Computed values

crystal & symmetry & case & functional & result \\
\hline
Ag$_2$RhIrS$_4$ & P-3m1, #164 & temperature: 300 & HSE & κ$_L$,c (300 K, BTE, HSE06) 20.46 W m⁻¹ K⁻¹ \\
Na$_2$LaO$_6$I & R-3, #148 & nitrogen-on-oxygen substitution, on 1 of 18 sublattice sites & r²SCAN & substitution energy E$_{sub}$ 4.9 eV \\
La$_5$Sn & C2/m, #12 & - & r²SCAN & ε$_2$ at 3 eV excluding the intraband (Drude) term 11; ε$_2$ at 5 eV excluding the intraband (Drude) term 5.1 \\
BaNiCl$_6$ & R-3m, #166 & - & LDA & volume 22 A^3/atom \\
Mg$_2$CoRhAs$_2$ & Ibam, #72 & - & r²SCAN & NN Co–As separation 2.40 angstrom; NN Rh–As separation 2.57 angstrom; NN Mg–As separation 2.69 angstrom \\
Sm$_2$OSeF$_2$ & P6$_3$/m, #176 & - & r²SCAN & Fröhlich polaron constant α of conduction electrons 2.25; electron polaron binding energy 104 meV; polaron-renormalized electron effective mass 1.0 m_0; averaged LO-phonon energy E$_{LO}$ 45 meV \\
2D heterostructure PtSe$_2$/SnS & - & - & r²SCAN+rVV10 & areal binding energy 19.63 meV Å⁻²; interlayer spacing 3.257 angstrom; interface dipole 0.264 eV \\
BaRh$_5$Sb$_3$ & Cmcm, #63 & - & r²SCAN & 400–700 nm absorption cross section per volume of a sphere in water in the small-particle limit 20 μm²/μm³; 700–1350 nm absorption cross section per volume of a sphere in water in the small-particle limit 4.7 μm²/μm³ \\